Q: What does DFT-PBEsol give for intermetallic Ta₂NbRu₃ (P4/mmm, #123)?
A: The unit-cell volume is 93.53 Å³ and the number of atoms in the cell is 6.

Task: estimate the MACE-MPA-0 (machine-learned potential) result for B2 PtMn (Pm3̄m, #221) (remark: not the ground state).
Answer: unit-cell volume (Z = 1) 30.23 Å³ and volume per atom 15.12 Å³

Task: estimate the MACE-MPA-0 (machine-learned potential) result for the hafnium ruthenium boride HfRuB (P6̄2m, #189).
Answer: unit cell volume (Z = 3) 118.9 Å³

Task: estimate the DFT-HSE06 result for intermetallic ZrFe₅ (F4̄3m, #216).
Answer: cell volume V 337.6 Å³ and number of atoms in the cell 24

Task: estimate the r²SCAN+rVV10 result for the potassium yttrium molybdenum oxide KYMo₃O₈ (R3̄m, #166).
Answer: unit-cell volume (hexagonal axes, 78 atoms) 1034 Å³ and volume per atom 13.25 Å³

Task: estimate the PW91 result for TiSiGe (Fdd2, #43).
Answer: unit cell volume 364.9 Å³ and number of atoms in the cell 24

Task: estimate the r²SCAN+D3(BJ)-ATM result for SnPtS₂Se₂ (P2/m, #10) (remark: doubtful: it relaxed to a cell whose proportions differ from the given one's by over 8%).
Answer: volume of the unit cell 137.3 Å³ and number of formula units Z 1

Task: estimate the r²SCAN+rVV10 result for C₆H₆Cl₂N₄O₂ (P1̄, #2).
Answer: unit cell volume (Z = 4) 911.2 Å³